Calculated properties

scacchite (MnCl₂), double counting: following, kelvin: 600 / PBEsol+DMFT at 600 K, paramagnetic / paramagnetic bandgap E_g calculated with DMFT 5.4 eV / largest dynamically screened local magnetic moment along a single axis in the paramagnetic phase (DMFT) 4.9 μ_B / max. local √⟨m_z²⟩ (DMFT) 4.88 μ_B
monoclinic TiScMnO₄ (No. 15), double counting: following, kelvin: 600 / PBEsol+DMFT at 600 K, paramagnetic / paramagnetic bandgap E_g calculated with DMFT 0.5 eV / largest dynamically screened local magnetic moment along a single axis in the paramagnetic phase (DMFT) 4.8 μ_B / max. local √⟨m_z²⟩ (DMFT) 4.85 μ_B